| formula | space group | theory | volume of the conventional unit cell [Å³] | number of formula units Z |
|---|---|---|---|---|
| GdCo3B2 | P6/mmm, no. 191 | BEEF-vdW | 66.43 | 1 |
| La2Zn6Ge3 | P-62m, no. 189 | PET-OMat-S (machine-learned potential) | 216.9 | 1 |